Crystal	Functional	Remark	Valence offset (film less substrate) [eV]	Conduction offset (film less substrate) [eV]
CdSiAs2(110) [I-42d] on NaInSe2(10-14) [R-3m]	r2SCAN+rVV10 with HSE06 band edges	-	1.42	1.09
F-43m BeTe(110) on P31c Si3N4(10-10)	r2SCAN+rVV10 with HSE06 band edges	-	3.25	-0.51
BaSe(100) [Fm-3m] on BaS3(001) [P-421m]	r2SCAN+rVV10 with HSE06 band edges	-	1.35	1.57
MnTe(0001) [P63/mmc] on Ba2ZrS4(110) [I4/mmm]	r2SCAN+rVV10 with HSE06 band edges	-	1.70	1.40
BeTe(110) [F-43m] on AlInP2(112) [P-4m2] [zincblende (110)]	r2SCAN+rVV10 with dielectric-dependent hybrid r2SCAN band edges	not checked against measurements	0.36	0.71
Fd-3m Si(111) on P-6m2 InSe(0001)	r2SCAN+rVV10 with HSE06 band edges	-	-0.62	-0.60
P-1 HfZrO4(101) [baddeleyite (-101)] on C2/m MgV2O6(001)	r2SCAN+rVV10 with HSE06 band edges	-	0.27	1.65
P42/nmc Zn3P2(100) on Pnma YScO3(001)	r2SCAN+rVV10 with HSE06 band edges	-	2.40	-2.73
AlN(10-10) [P63mc] on SrZn2P2(10-11) [P-3m1]	r2SCAN+rVV10 with HSE06 band edges	-	-2.38	1.82
P-3m1 SrZn2As2(10-11) on P-3m1 CaCd2As2(10-11)	r2SCAN+rVV10 with HSE06 band edges	-	0.0577	0.240
Y2MoO6(010) [C2/c] on TaON(100) [P21/c]	r2SCAN+rVV10 with HSE06 band edges	-	-0.66	-0.40
La2O3(0001) [P-3m1] on BaZnO2(10-10) [P3121]	r2SCAN+rVV10 with HSE06 band edges	-	-0.47	0.83
I4/mmm Ba2ZrO4(001) on Pnma LaYO3(100)	r2SCAN+rVV10 with HSE06 band edges	-	0.37	-1.37
Cu2MgSiS4(010) [Pmn21] on InBr(010) [Cmcm]	r2SCAN+rVV10 with HSE06 band edges	-	-1.24	0.56
P21/m HfSe3(001) on Pnna SnWO4(010)	r2SCAN+rVV10 with HSE06 band edges	-	-0.33	-1.28
Pm-3m ScF3(110) on F-43m CdTe(110)	r2SCAN+rVV10 with HSE06 band edges	-	-5.90	1.60